According to r2SCAN, MgAl2TeO6 (C2/c) has a hole mass along an axis tilted 24° from [101] of 1.5 m₀, an effective hole mass parallel to b of 5.2 m₀ and a hole mass along an axis tilted 10° from [10−1] of 6.9 m₀. At the r2SCAN+rVV10 level, CsMg4SbAs2 (P4/mmm) shows a m_h (∥ ab) of 1.8 m₀ and a hole effective mass along c of 0.91 m₀. At the r2SCAN+U+rVV10 level, Rb2VI5 (Cm) shows an effective hole mass parallel to b of 0.54 m₀ and a hole effective mass along a of 1.6 m₀. At the r2SCAN level, Rb2LiIrH6 (P-3m1) shows a m_h (∥ ab) of 28 m₀ and a hole effective mass along c of 27 m₀. At the r2SCAN+rVV10 level, CsKAl2Cl8 (R-3) shows a m_h (∥ ab) of 11 m₀ and a hole effective mass along c of 7.4 m₀. At the r2SCAN level, Ag2PO4 (P-1) shows a hole mass along an axis tilted 18° from [1−11] of 1.4 m₀, a hole mass along an axis tilted 11° from [10−1] of 6.3 m₀ and a hole mass along an axis tilted 23° from [110] of 25 m₀. According to r2SCAN+rVV10, Na2MgGeBr6 (R3) has a m_h (∥ ab) of 6.5 m₀ and a hole effective mass along c of 4.0 m₀. According to r2SCAN+rVV10, KSb2 (C2/m) has an effective hole mass parallel to b of 0.32 m₀, a hole effective mass m_h* at 15° from [100] of 0.60 m₀ and a m* of holes at 15° from the normal to (001) of 1.5 m₀. According to r2SCAN+rVV10, C8H6N3NaO2 (C2/c) has an effective hole mass parallel to b of 6.5 m₀ and a hole effective mass m_h* at 4° from [100] of 8.6 m₀. According to r2SCAN+rVV10, C4H14F4N2Si (P21/c) has a hole mass along an axis tilted 8° from [10−1] of 1.7 m₀, a hole mass along an axis tilted 2° from [101] of 6.1 m₀ and an effective hole mass parallel to b of 6.3 m₀. At the r2SCAN level, CuZnPtO4 (Imma) shows a hole effective mass along c of 2.9 m₀, a hole effective mass along a of 6.9 m₀ and an effective hole mass parallel to b of 13 m₀. According to r2SCAN, KBaAu3H6 (R3) has a m_h (∥ ab) of 3.9 m₀ and a hole effective mass along c of 8.7 m₀. At the r2SCAN+rVV10 level, Ag3HBr4 (P21) shows a hole mass along an axis tilted 6° from [101] of 0.89 m₀, an effective hole mass parallel to b of 1.1 m₀ and a hole mass along an axis tilted 11° from [10−1] of 4.1 m₀. At the r2SCAN+rVV10 level, Cs2Au2ThSe4 (C2/m) shows an effective hole mass parallel to b of 0.23 m₀, a hole effective mass m_h* at 2° from [100] of 1.4 m₀ and a m* of holes at 2° from the normal to (001) of 43 m₀. At the r2SCAN+U level, Magnéli phase Ti5O9 shows a hole effective mass m_h* at 3° from [100] of 17 m₀. At the r2SCAN+rVV10 level, C14H10Cl3NO4 (C2) shows a hole effective mass along a of 2.8 m₀ and an effective hole mass parallel to b of 6.8 m₀. According to r2SCAN+rVV10, Tl3Pm2HoSe6 (C2/m) has a hole effective mass m_h* normal to the (001) plane of 0.17 m₀, a hole effective mass along a of 0.41 m₀ and an effective hole mass parallel to b of 0.41 m₀. According to r2SCAN+rVV10, K3La2TbSe6 (C2/m) has a hole effective mass along a of 0.73 m₀, an effective hole mass parallel to b of 0.74 m₀ and a hole effective mass m_h* normal to the (001) plane of 3.0 m₀. According to r2SCAN+rVV10, LaMnInSe3 (Cmcm) has a hole effective mass along a of 0.52 m₀, a hole effective mass along c of 1.2 m₀ and an effective hole mass parallel to b of 1.6 m₀. At the r2SCAN level, AgPbAsO4 (P-1) shows a hole effective mass at 6° from the normal to the ac plane of 2.0 m₀, a hole effective mass m_h* at 6° from [100] of 2.5 m₀ and a m* of holes at 4° from the normal to (001) of 11 m₀. According to r2SCAN+rVV10, C16H17NO5S (P-1) has a hole mass along an axis tilted 7° from [1−10] of 4.4 m₀ and a hole mass along an axis tilted 10° from [110] of 20 m₀. At the r2SCAN level, RbLiCN2 (P2/c) shows an effective hole mass parallel to b of 0.66 m₀, a hole eff. mass (5° from c) of 4.2 m₀ and an effective mass of holes at 5° to the bc-plane normal of 28 m₀. At the r2SCAN level, K2Ta2O3F6 (Pnma) shows an effective hole mass parallel to b of 0.62 m₀. According to r2SCAN+U, SrFeCr2O8 (C2/m) has an effective hole mass parallel to b of 2.4 m₀ and a hole effective mass m_h* at 9° from [100] of 43 m₀.